Mn2FeNbO6 (space group R3) was studied in r²SCAN+U, where its energy above hull equals 36 meV/atom and its density equals 5.27 g/cm³.
Ba2LaPaO6 (space group P21/c) was studied in r²SCAN, where its energy above hull equals 0.0 meV/atom, its cohesive energy equals 6.72 eV/atom, its density equals 6.89 g/cm³ and its formation energy with spin-orbit coupling equals -3.585 eV/atom.
Within r²SCAN, Rb2BaPa2O7 (space group I4/mmm) is found to have an energy above hull of 0.0 meV/atom, a cohesive energy of 6.31 eV/atom, a density of 6.52 g/cm³ and a formation energy with spin-orbit coupling of -3.314 eV/atom.
C16H13NO3S2 (space group P2_1, #4) was studied in r²SCAN+rVV10, where its energy above hull equals 234 meV/atom, its cohesive energy equals 5.08 eV/atom and its density equals 1.59 g/cm³.
GaNiBO4 (space group Cmcm, #63) was studied in r²SCAN+U, where its energy above hull equals 93 meV/atom and its density equals 5.40 g/cm³.
Within r²SCAN, Pr2Zr2O5Se2 (space group I4/mmm) (remark: 4f levels left out) is found to have an energy above hull of 7 meV/atom and a density of 5.73 g/cm³.
Within r²SCAN, BiY2Rb2O6 (space group C2/m, #12) is found to have an energy above hull of 97 meV/atom, a cohesive energy of 5.08 eV/atom, a density of 5.26 g/cm³ and a formation energy with spin-orbit coupling of -2.394 eV/atom.
Within r²SCAN+rVV10, Rb2TeI4Br2 (space group C2/m, #12) is found to have an energy above hull of 5 meV/atom, a cohesive energy of 2.42 eV/atom, a density of 4.49 g/cm³ and a formation energy with spin-orbit coupling of -0.972 eV/atom.
MnBiRbSe3 (space group P2_1/m, #11) was studied in r²SCAN+rVV10, where its energy above hull equals 13 meV/atom, its cohesive energy equals 3.41 eV/atom, its density equals 5.19 g/cm³ and its formation energy with spin-orbit coupling equals -0.870 eV/atom.
Within r²SCAN+rVV10, C7H5FO2 (space group P21/c) is found to have an energy above hull of 224 meV/atom, a cohesive energy of 5.26 eV/atom and a density of 1.58 g/cm³.
When YAsO4 (chernovite (zircon type), I41/amd) is measured, the density is 4.85 g/cm³. YAsO4 (space group P2_1/c, #14) was studied in r²SCAN, where its energy above hull equals 54 meV/atom, its cohesive energy equals 5.63 eV/atom and its density equals 5.10 g/cm³.
Within r²SCAN+rVV10, NpRb2Cl4F2 (space group C2/m, #12) is found to have an energy above hull of 16 meV/atom, a cohesive energy of 4.29 eV/atom and a density of 4.15 g/cm³.
Within r²SCAN+rVV10, VCuK2Se4 (space group Fddd, #70) is found to have an energy above hull of 0.0 meV/atom, a cohesive energy of 3.76 eV/atom and a density of 3.95 g/cm³.
Within r²SCAN, TiLi2OS2 (space group P2_1/c, #14) is found to have an energy above hull of 61 meV/atom, a cohesive energy of 4.70 eV/atom and a density of 2.32 g/cm³.
Within r²SCAN, K3SbO3 (space group P2_13, #198) is found to have an energy above hull of 0.0 meV/atom, a cohesive energy of 3.62 eV/atom, a density of 3.26 g/cm³ and a formation energy with spin-orbit coupling of -1.667 eV/atom.
CsNaThF6 (space group P-3) was studied in r²SCAN, where its energy above hull equals 0.0 meV/atom, its cohesive energy equals 5.30 eV/atom, its density equals 5.46 g/cm³ and its formation energy with spin-orbit coupling equals -3.862 eV/atom.